With r2SCAN meta-GGA, we obtain for the zinc titanium oxide Zn₂TiO₄ (space group No. 12) an abs(CQ) for Ti of 23.0 MHz and a highest Ti NQR frequency of 4.83 MHz.

Calculations on LaSc5Rh4 (space group P4/mmm) with r2SCAN meta-GGA (remark: metallic, and in good metals electrons carry most of the heat) yield a bulk modulus divided by modulus of rigidity of 2.10, a longitudinal speed of sound of 4.72 km/s, a vt of 2.55 km/s, an average sound velocity of 2.84 km/s, a Debye temp. of 316 K and a minimum lattice thermal conductivity of 0.76 W/(m·K).

Calculations on I4/mmm TiAl₃ (001) with an I4₁/amd Sn (101) overlayer, lattice match 4 with r2SCAN+rVV10 yield a W_sep of 2.36 J/m², a d_min (film–substrate) of 2.75 Å and a contact potential difference (CPD) of -0.167 eV.

With r2SCAN+rVV10, we obtain for AcMgGeBr (space group No. 166) an E_f of -1.24 eV per atom.

With r2SCAN+U, we obtain for Li2MoO3 (space group C2/m) an electron effective mass of 1.60 m0.

With r2SCAN+SOC, we obtain for intermetallic Pt₃Zn₅ (space group No. 65) an E_f of -0.48 eV per atom.

Calculations on the thallium zinc gold oxide TlZn₂AuO₄ (space group No. 166) with HSE06 hybrid DFT yield a theoretical minimum direct band gap of 1.45 eV and a theoretical Eg (with SOC) of 0.37 eV.

With OFR2, we obtain for MnCoPtAu (space group Pmmm) (remark: not the ground state; doubtful: it includes the strain energy of another functional's geometry) an E_f of -0.08 eV per atom.

Calculations on intermetallic Mg₃Ir₂RhGa₃ (space group No. 189) with GGA-PBEsol yield a theoretical E_gap of 0.00 eV.

With r2SCAN meta-GGA, we obtain for intermetallic In₄Sn (space group No. 12) a volume-normalized absorption cross section of a small nanosphere in water (400–700 nm) of 3.8 μm²/μm³ and a volume-normalized absorption cross section of a small nanosphere in water (700–1350 nm) of 1.1 μm²/μm³.

Calculations on BaCeO2I (space group Cmcm) with r2SCAN+U yield an abs(m_spin) on Ce (SOC) of 0.91 μB.

Calculations on InSb₂S₄I (space group No. 12) with r2SCAN+rVV10 yield an electron effective mass of 0.35 m0.